With r2SCAN+U, we obtain for Ca2MnGaO5 (space group Pnma) a magnetization M of 0.4 μ_B/atom. With r2SCAN+rVV10, we obtain for AmCdBi₂ (space group I4/mmm) a magnetization M of 0.0 μ_B/atom. Calculations on Fe₃AuAl₄ (space group P4/mmm) with r2SCAN yield a magnetization M of 0.2 μ_B/atom. Calculations on MnFePtGa (space group F-43m) with BLYP yield a magnetization M of 1.1 μ_B/atom. Calculations on PbBiMnO₆ (space group P-31c) with r2SCAN yield a magnetization M of 0.0 μ_B/atom. Calculations on Cs₂CrNp₂S₆ (space group C2/m) with r2SCAN+rVV10 yield a magnetization M of 0.9 μ_B/atom. With r2SCAN+rVV10, we obtain for Cs₃NbCl₇ (space group P4/mbm) a magnetization M of 0.1 μ_B/atom. Calculations on wakefieldite (cerium(III) vanadate) with r2SCAN+U yield a magnetization M of 0.0 μ_B/atom. With LDA, we obtain for Ru2CoCu5 (space group P3m1) a magnetization M of 0.1 μ_B/atom. Calculations on Zr2MoPd (space group P4/mmm) with r2SCAN yield a magnetization M of 0.0 μ_B/atom. With r2SCAN, we obtain for BaGe (barium monogermanide) (space group Cmcm) a magnetization M of 0.0 μ_B/atom. Calculations on CrCo4Al5 (space group P4/mmm) with r2SCAN yield a magnetization M of 0.0 μ_B/atom.